First-principles data

- Th (100) (Fm-3m) on a HfO2 (001) (P42/nmc) substrate: r2SCAN+rVV10 (remark: this method failed a lab check: work of separation) ideal work of separation 2.51 J m-2
- TaRu (101) (P4/mmm) on a NdSb (100) (Fm-3m) substrate: r2SCAN+rVV10 ideal work of separation 2.44 J m-2, closest atomic contact across the interface 2.77 Å, contact potential difference (CPD) 0.753 eV
- P4/mmm TiAl(101) on Fm-3m BaTe(100): r2SCAN+rVV10 (remark: this method failed a lab check: work of separation) ideal work of separation 1.06 J m-2
- Ti4O5 (101) (I4/m) on a LuTaO4 (010) (P2/c) substrate: r2SCAN+rVV10 (remark: this method failed a lab check: work of separation) ideal work of separation 2.73 J m-2
- Sr2Ru3O10 (110) (C2/m) on an InGaSb2 (100) (P-4m2) [zincblende (110)] substrate: r2SCAN+rVV10 (remark: this method failed a lab check: work of separation) ideal work of separation 1.37 J m-2
- RuO2 (101) (P42/mnm) on a Ti5Al2C3 (0001) (R-3m) substrate: r2SCAN+rVV10 ideal work of separation 5.61 J m-2, closest atomic contact across the interface 1.91 Å, contact potential difference (CPD) 0.474 eV
- SrPd2 (100) (Fd-3m) on a ZrSi2 (010) (Cmcm) substrate: r2SCAN+rVV10 ideal work of separation 3.10 J m-2, closest atomic contact across the interface 2.35 Å
- RuAl (110) (Pm-3m) on a CuAl2 (211) (I4/mcm) substrate: r2SCAN+rVV10 ideal work of separation 4.03 J m-2, closest atomic contact across the interface 2.41 Å, contact potential difference (CPD) 0.61 eV
- Ibam SiS2(010) on Cmcm Sr2Ta2O7(010): r2SCAN+rVV10 ideal work of separation 0.313 J m-2, closest atomic contact across the interface 3.16 Å, interface dipole (ID) -0.226 eV
- AlF3 (10-14) (R-3c) on a Si (110) (Fd-3m) substrate: r2SCAN+rVV10 ideal work of separation 0.79 J m-2, closest atomic contact across the interface 1.76 Å, interface dipole (ID) 1.26 eV
- Rh (111) (Fm-3m) on a Bi (0001) (R-3m) substrate: r2SCAN+rVV10 ideal work of separation 1.72 J m-2, closest atomic contact across the interface 2.77 Å, contact potential difference (CPD) 1.17 eV
- Zn(0001) on Li3PO4(110) (lithiophosphate structure): r2SCAN+rVV10 (remark: this method failed a lab check: a work of adhesion's change between two substrates) ideal work of separation 0.40 J m-2, work of adhesion (capped at twice the metal surface energy) 0.40 J m-2, contact angle θ 108 degrees
- TiN (100) (Fm-3m) on a CaPtO3 (011) (Cmcm) substrate: r2SCAN+rVV10 (remark: this method failed a lab check: work of separation) ideal work of separation 2.86 J m-2
- ScNiSb (110) (F-43m) on a GeS (001) (Pnma) substrate: r2SCAN+rVV10 ideal work of separation 1.33 J m-2, closest atomic contact across the interface 2.21 Å, interface dipole (ID) -0.64 eV
- NiAl (110) (Pm-3m) on a LaLuO3 (100) (Pnma) substrate: r2SCAN+rVV10 (remark: this method failed a lab check: work of separation) ideal work of separation 1.65 J m-2
- P212121 KAs(001) on F-43m BeTe(110): r2SCAN+rVV10 ideal work of separation 0.19 J m-2, closest atomic contact across the interface 3.36 Å, interface dipole (ID) -1.42 eV
- P63/mmc Ta2AlC(0001) on P63/mmc Ru(0001): r2SCAN+rVV10 ideal work of separation 6.16 J m-2, closest atomic contact across the interface 2.52 Å, contact potential difference (CPD) -0.0465 eV
- ErMg (110) (Pm-3m) on a GeTe (11-20) (R3m) substrate: r2SCAN+rVV10 (remark: this method failed a lab check: work of separation) ideal work of separation 1.99 J m-2
- BN (0001) (P63/mmc) on a SnS (100) (Pnma) substrate: r2SCAN+rVV10 ideal work of separation 0.319 J m-2, closest atomic contact across the interface 3.50 Å, interface dipole (ID) -0.286 eV
- Ru (10-10) (P63/mmc) on a Zr3Te (110) (I-4) substrate: r2SCAN+rVV10 ideal work of separation 5.34 J m-2, closest atomic contact across the interface 2.43 Å, contact potential difference (CPD) 1.32 eV
- GaSb (100) (F-43m) on a LaAsTe (101) (Pnma) substrate: r2SCAN+rVV10 ideal work of separation 0.569 J m-2, closest atomic contact across the interface 2.84 Å, interface dipole (ID) 0.762 eV
- R-3m PdCoO2(0001) on P63mc MoN(11-20): r2SCAN+rVV10 ideal work of separation 4.51 J m-2, closest atomic contact across the interface 2.03 Å, contact potential difference (CPD) 0.328 eV
- KCl (110) (Fm-3m) on a CuGaTe2 (110) (I-42d) substrate: r2SCAN+rVV10 ideal work of separation 0.43 J m-2, closest atomic contact across the interface 2.48 Å, interface dipole (ID) -2.01 eV
- Fm-3m LiBr(100) on Cm InGa3N4(010) [wurtzite (11-20)]: r2SCAN+rVV10 ideal work of separation 1.22 J m-2, closest atomic contact across the interface 1.97 Å, interface dipole (ID) -0.462 eV